[SevenNet-0 (machine-learned potential)] InAlNSb (space group P3m1): unit-cell volume = 87.99 Å³, number of atoms in the cell = 4
[LDA] tetragonal yttrium phosphate: unit cell volume = 276.1 Å³, number of atoms in the cell = 24
[EAM (force field)] Ag2 Al15 Ni1 Ti3 (space group Cm) (remark: doubtful: it relaxed to a cell whose proportions differ from the given one's by over 8%): volume of the conventional unit cell (42 atoms) = 699.3 Å³
[HISS] C1 Mg2 Sc6 (space group Fm-3m): unit cell volume (Z = 4) = 788.4 Å³, volume per atom = 21.90 Å³
[PET-OMat-S (machine-learned potential)] Mo1 Ru3 (space group P63/mmc): cell volume V (8 atoms) = 113.9 Å³
[r²SCAN+rVV10] H1 I2 Y1 (space group P63/mmc): conventional cell volume (Z = 2) = 212.6 Å³
[PBEsol] Al4 S2 Si1 Sn1 (space group I-4): unit cell volume = 367.5 Å³, number of formula units Z = 2, volume per atom = 22.97 Å³
[r2SCAN] silver niobate (space group R-3c): unit cell volume (hexagonal axes) = 362.4 Å³, number of formula units Z = 6